Simulation summary

| Formula | Space group | Theory | Result |
|---|---|---|---|
| AgTiF6 | P-1 | HSE06 | conventional cell volume 126.1 Å³; number of atoms in the cell 8; volume per atom 15.76 Å³ |
| TaVMo2 | Cmmm | optPBE-vdW | conventional cell volume 126.8 Å³; number of atoms in the cell 8 |
| BaHfSe3 | Cmcm | HSE06 | conventional cell volume 593.0 Å³; number of atoms in the cell 20; volume per atom 29.65 Å³ |
| InB3As4 | P-4m2 | r²SCAN | conventional cell volume 134.2 Å³; number of formula units Z 1; volume per atom 16.77 Å³ |
| HfSHBr | R3m | rev-vdW-DF2 | conventional cell volume (hexagonal axes, Z = 3) 210.4 Å³; volume per atom 17.53 Å³ |
| Cu4CrSe5 | P2/m | r2SCAN+rVV10 | conventional cell volume 771.6 Å³; number of formula units Z 4 |
| Ca2PtAu | P4/mmm | r2SCAN+SOC | conventional cell volume (4 atoms) 88.19 Å³ |
| ZnIn2GeO6 | R3 | r²SCAN | conventional cell volume (hexagonal axes) 337.1 Å³; number of atoms in the cell 30 |